Simulation summary

Calculations on orthorhombic W₃C₂ (Amm2) with r²SCAN yield a magnetic moment of 0.00 μB per formula unit.
With revPBE, we obtain for GdAg3B (Pm-3m) (remark: another spin order may be lower) a total spin moment of 7.53 μB per formula unit.
Calculations on orthorhombic VMn₂Sn (Ama2) with r²SCAN (remark: doubtful; another spin order may be lower) yield a total spin moment per formula unit of 4.21 μB.
Calculations on Co5IrPt6 (Immm) with r²SCAN yield a total spin moment of 13.40 μB per formula unit.
With r²SCAN, we obtain for tetragonal BaRuRhB₂ (I-4m2) a total spin moment of 0.00 μB per formula unit.
Calculations on BaGa2H2 (P-3m1) with r²SCAN yield a net magnetic moment per f.u. of 0.00 Bohr magnetons.
With r²SCAN, we obtain for Co8Ir15Zn9 (P-6m2) a magnetic moment of 0.00 μB per formula unit.
With HSE06, we obtain for monoclinic Cu₂SnO₄ (C2/m) (remark: another spin order may be lower) a total spin moment of 2.00 μB per formula unit.
With r²SCAN, we obtain for hexagonal Gd₆FeBi₂ (P-62m) a net moment of 46.05 μB/formula unit.
With r2SCAN+rVV10, we obtain for triclinic Pb₃C₁₂ClF₅ (P1) a total magnetic moment of 0.00 μB per formula unit.
With r2SCAN+rVV10, we obtain for trigonal Y₄Te₃Se (P-3m1) a magnetic moment per formula unit of 0.00 μB.
With r²SCAN, we obtain for SrRuO3 (I4/mcm) a net moment per formula unit of 2.00 μB.